| Compound | Symmetry | Case | Functional | Remark | Result |
|---|---|---|---|---|---|
| Na$_3$LiCl$_2$I$_2$ | No. 5 | - | r2SCAN+D3(BJ) | - | average electronic part of the relative permittivity 2.465; orientationally averaged refractive index in the long-wavelength limit 1.570 |
| NiV$_2$O$_6$·4H$_2$O | No. 15 | - | r2SCAN+U | elastically unstable | C11 82.0 GPa; C12 17.9 GPa; C13 27.1 GPa; C22 69.6 GPa; C23 10.3 GPa; C33 63.6 GPa |
| GaAlN$_2$ | No. 33 | neutral point defect $\mathrm{V_{N}}$ | r2SCAN meta-GGA | - | change in net spin moment caused by a single vacancy 1 μ_B |
| Ca$_2$MgZn | No. 63 | - | r2SCAN meta-GGA | - | calculated band gap E$_g$ 0.00 eV |